Simulation summary

## rhombohedral NaLuS$_{2}$(10$\bar{1}$4) on top of tetragonal SnO(001)
r²SCAN+rVV10 results
ideal work of separation (W$_{sep}$): 0.53 J/m2
closest atomic contact across the interface: 3.20 Å
potential step due to the interface dipole: 0.17 eV

## Pd(111)/BaO-terminated BaTiO$_{3}$(001) (cubic perovskite structure)
r²SCAN+rVV10 results
remark: this method failed a lab check: a work of adhesion's change between two substrates
separation work: 0.85 J/m2
adhesion work (no more than twice the surface energy of the metal): 0.85 J/m2
contact angle: 123 degrees

## rhombohedral Pt$_{2}$Te$_{3}$(0001) on top of cubic RuGe(100)
r²SCAN+rVV10 results
remark: this method failed a lab check: work of separation
ideal work of separation (W$_{sep}$): 1.25 J/m2

## Pnma IrGe(011) on F-43m TaRuSb(110)
r²SCAN+rVV10 results
remark: this method failed a lab check: work of separation
ideal work of separation (W$_{sep}$): 2.88 J/m2

## tetragonal LaSF(001) on top of orthorhombic Ta$_{3}$N$_{5}$(001)
r²SCAN+rVV10 results
ideal work of separation (W$_{sep}$): 0.73 J/m2
closest atomic contact across the interface: 2.60 Å
potential step due to the interface dipole: 0.28 eV

## Pm-3m BaMoO3(100) on I4/mmm Ba2HfS4(001)
r²SCAN+rVV10 results
remark: this method failed a lab check: work of separation
ideal work of separation (W$_{sep}$): 0.89 J/m2

## tetragonal Ta$_{5}$Ge$_{3}$(110) on top of cubic ZrO$_{2}$(110)
r²SCAN+rVV10 results
remark: this method failed a lab check: work of separation
ideal work of separation (W$_{sep}$): 2.64 J/m2

## Fm-3m AgBr(110) on I-42d CuInSe2(110)
r²SCAN+rVV10 results
ideal work of separation (W$_{sep}$): 0.715 J/m2
closest atomic contact across the interface: 2.65 Å
potential step due to the interface dipole: 0.167 eV

## Pm-3m NdCd(110) on Fm-3m Au(111)
r²SCAN+rVV10 results
ideal work of separation (W$_{sep}$): 2.69 J/m2
closest atomic contact across the interface: 2.75 Å
contact potential difference: -1.69 eV

## cubic TaC(100) on top of tetragonal ZnSnSb$_{2}$(100)
r²SCAN+rVV10 results
remark: this method failed a lab check: work of separation
ideal work of separation (W$_{sep}$): 0.720 J/m2

## orthorhombic Sr$_{2}$Ta$_{2}$O$_{7}$(010) on top of tetragonal CuInS$_{2}$(110)
r²SCAN+rVV10 results
ideal work of separation (W$_{sep}$): 0.870 J/m2
closest atomic contact across the interface: 2.19 Å
potential step due to the interface dipole: -1.28 eV

## orthorhombic Rh$_{2}$S$_{3}$(100) on top of orthorhombic YCuS$_{2}$(100)
r²SCAN+rVV10 results
ideal work of separation (W$_{sep}$): 0.73 J/m2
closest atomic contact across the interface: 2.10 Å
potential step due to the interface dipole: -0.25 eV

## CuPd(110)/Ga$_{2}$O$_{3}$(100) (β-gallia structure)
r²SCAN+rVV10 results
remark: this method failed a lab check: a work of adhesion's change between two substrates
separation work: 0.96 J/m2
adhesion work (no more than twice the surface energy of the metal): 0.96 J/m2
contact angle: 121 degrees

## trigonal MgO$_{2}$H$_{2}$(0001) on top of cubic KTaO$_{3}$(110)
r²SCAN+rVV10 results
ideal work of separation (W$_{sep}$): 0.48 J/m2
closest atomic contact across the interface: 1.70 Å
potential step due to the interface dipole: -1.46 eV

## hexagonal Pt$_{2}$B(0001) on top of orthorhombic Si$_{2}$N$_{2}$O(010)
r²SCAN+rVV10 results
remark: this method failed a lab check: work of separation
ideal work of separation (W$_{sep}$): 2.46 J/m2

## cubic Cu(111) on top of orthorhombic SiSe$_{2}$(100), coincidence cell 4
r²SCAN+rVV10 results
remark: this method failed a lab check: work of separation
ideal work of separation (W$_{sep}$): 0.374 J/m2

## tetragonal AgInS$_{2}$(101) on top of rhombohedral CuRhO$_{2}$(01$\bar{1}$2)
r²SCAN+rVV10 results
ideal work of separation (W$_{sep}$): 1.03 J/m2
closest atomic contact across the interface: 2.19 Å
potential step due to the interface dipole: 0.740 eV

## tetragonal CdSiAs$_{2}$(110) on top of trigonal BaMg$_{2}$P$_{2}$(10$\bar{1}$1)
r²SCAN+rVV10 results
ideal work of separation (W$_{sep}$): 0.59 J/m2
closest atomic contact across the interface: 2.32 Å
potential step due to the interface dipole: 1.75 eV

## tetragonal MgF$_{2}$(100) on top of hexagonal Si$_{3}$N$_{4}$(10$\bar{1}$0), coincidence cell 2
r²SCAN+rVV10 results
ideal work of separation (W$_{sep}$): 1.67 J/m2
closest atomic contact across the interface: 1.58 Å
potential step due to the interface dipole: -0.0718 eV

## rhombohedral BiFeO$_{3}$(11$\bar{2}$0) on top of cubic GaP(110)
r²SCAN+rVV10 results
ideal work of separation (W$_{sep}$): 1.45 J/m2
closest atomic contact across the interface: 1.88 Å
potential step due to the interface dipole: -0.37 eV

## TaN(10$\bar{1}$0) [P$\bar{6}$m2] on top of orthorhombic NiSb$_{2}$(101), coincidence cell 2
r²SCAN+rVV10 results
ideal work of separation (W$_{sep}$): 0.773 J/m2
closest atomic contact across the interface: 2.13 Å
contact potential difference: 0.841 eV

## film of rhombohedral RbLaS2(0001) on hexagonal BN(0001)
r²SCAN+rVV10 results
ideal work of separation (W$_{sep}$): 0.172 J/m2
closest atomic contact across the interface: 3.34 Å
potential step due to the interface dipole: -0.0321 eV

## tetragonal In(101) on top of cubic Al(111)
r²SCAN+rVV10 results
ideal work of separation (W$_{sep}$): 1.18 J/m2
closest atomic contact across the interface: 2.86 Å
contact potential difference: -0.132 eV

## Ru(0001)/ScPO$_{4}$(100) (zircon structure)
r²SCAN+rVV10 results
remark: this method failed a lab check: a work of adhesion's change between two substrates
separation work: 0.93 J/m2
adhesion work (no more than twice the surface energy of the metal): 0.93 J/m2
contact angle: 136 degrees

## cubic TlBr(110) on top of rhombohedral KSmS$_{2}$(10$\bar{1}$4)
r²SCAN+rVV10 results
ideal work of separation (W$_{sep}$): 0.538 J/m2
closest atomic contact across the interface: 2.94 Å
potential step due to the interface dipole: 0.524 eV

## I4/m Hf5Te4(110) on P6/mmm HfB2(10-11)
r²SCAN+rVV10 results
ideal work of separation (W$_{sep}$): 1.75 J/m2
closest atomic contact across the interface: 2.37 Å
contact potential difference: -0.88 eV

## cubic ScAs(100) on top of tetragonal Zn$_{3}$P$_{2}$(100), coincidence cell 2
r²SCAN+rVV10 results
remark: this method failed a lab check: work of separation
ideal work of separation (W$_{sep}$): 1.18 J/m2

## hexagonal Ti$_{2}$AlN(0001) on top of hexagonal LiO(0001)
r²SCAN+rVV10 results
remark: this method failed a lab check: work of separation
ideal work of separation (W$_{sep}$): 10.7 J/m2

## orthorhombic RuAl$_{2}$(111) on top of cubic La$_{2}$O$_{3}$(110)
r²SCAN+rVV10 results
ideal work of separation (W$_{sep}$): 1.85 J/m2
closest atomic contact across the interface: 1.78 Å
potential step due to the interface dipole: 3.06 eV

## Im-3m V(100) on Im-3m Cr(100)
r²SCAN+rVV10 results
ideal work of separation (W$_{sep}$): 5.54 J/m2
closest atomic contact across the interface: 2.56 Å
contact potential difference: 0.100 eV

## Ru(0001)/Si-terminated La$_{2}$SiO$_{5}$(010) (X1 oxyorthosilicate structure)
r²SCAN+rVV10 results
remark: this method failed a lab check: a work of adhesion's change between two substrates
separation work: 1.18 J/m2
adhesion work (no more than twice the surface energy of the metal): 1.18 J/m2
contact angle: 129 degrees

## Ag(111)/ZrC(001) (rock salt structure)
r²SCAN+rVV10 results
separation work: 1.69 J/m2
adhesion work (no more than twice the surface energy of the metal): 1.69 J/m2
contact angle: 68.8 degrees
equilibrium interfacial distance d$_{0}$: 2.42 Å